Computed values

Crystal; Symmetry; Method; Remark; Result
rhombohedral CsICl2 (cesium dichloroiodide); R-3m; PBE; -; cell volume V (hexagonal axes, Z = 3) 469.6 Å³
Ta2MoN3; R32; LDA; -; "volume of the unit cell (hexagonal axes) 184.0 Å³; number of formula units Z 3"
orthorhombic Ba2MnSe4; Fmmm; PBEsol; not the ground state; "unit cell volume 749.2 Å³; number of atoms in the cell 28; volume per atom 26.76 Å³"
orthorhombic Ag2AuCu5; Amm2; PBEsol; -; "unit cell volume 215.2 Å³; number of atoms in the cell 16; volume per atom 13.45 Å³"
orthorhombic GeTe (germanium telluride); Pnma; rVV10; -; "unit-cell volume (8 atoms) 233.1 Å³; volume per atom 29.13 Å³"
MgCdZn2P4; P21; r2SCAN; -; "unit cell volume 302.9 Å³; number of formula units Z 2"
langasite-type Ga3O14Si2Sr3Ta; -; PBEsol; -; volume of the unit cell (23 atoms) 301.1 Å³
Heusler Co2SnTi; -; r2SCAN; -; unit-cell volume (16 atoms) 222.1 Å³
tetragonal B5PSm; P4mm; PBE; -; "volume of the unit cell 81.47 Å³; number of atoms in the cell 7"
trigonal B11Hf7Rh2; P-3m1; r2SCAN; -; "cell volume 448.0 Å³; number of formula units Z 2"
tetragonal As4BeCdGe2; I-42m; PET-OMat-S (machine-learned potential); -; "unit cell volume 370.0 Å³; number of atoms in the cell 16"
hexagonal NbSe2V; P63/mmc; r2SCAN+rVV10; -; "volume of the conventional unit cell 140.4 Å³; number of atoms in the cell 8"
tetragonal BaBiRe3Zr4; P4/nmm; PBEsol; -; "unit cell volume 412.7 Å³; number of atoms in the cell 18; volume per atom 22.93 Å³"
triclinic BiBr5IInNa2; P1; PBEsol; -; unit-cell volume (Z = 1) 345.0 Å³
cubic B7BrCu3O13; -; r2SCAN; -; "cell volume V 1707 Å³; number of formula units Z 8; volume per atom 8.890 Å³"
monoclinic HfTa2Te6; C2/m; r2SCAN+rVV10; -; "cell volume (18 atoms) 508.5 Å³; volume per atom 28.25 Å³"
monoclinic Ga2In2P3Sb; Pm; PET-MAD-S 1.6 (machine-learned potential); -; "unit cell volume 198.7 Å³; number of formula units Z 1; volume per atom 24.84 Å³"
hexagonal NbP3Ta2; P-62m; SevenNet-l3i5 (machine-learned potential); -; unit cell volume (12 atoms) 192.0 Å³
tetragonal CaO6PbTi2; P4/mmm; LDA; -; "volume of the conventional unit cell 114.1 Å³; number of formula units Z 1; volume per atom 11.41 Å³"
CaBe2As2; P-3m1; r2SCAN+rVV10; -; "volume of the unit cell (Z = 1) 87.55 Å³; volume per atom 17.51 Å³"
tetragonal Cd2MgPd5; I4/mmm; MS1; -; volume of the conventional unit cell (Z = 2) 254.6 Å³
R-phase bismuth ferrite; -; AM05; not the ground state; "unit cell volume (hexagonal axes, 30 atoms) 348.2 Å³; volume per atom 11.61 Å³"
orthorhombic CrGaSe3; Cmc21; r2SCAN+rVV10; -; "volume of the unit cell 447.4 Å³; number of atoms in the cell 20"
C2NCl5; P21/m; r2SCAN+D4; -; "unit cell volume (16 atoms) 366.9 Å³; volume per atom 22.93 Å³"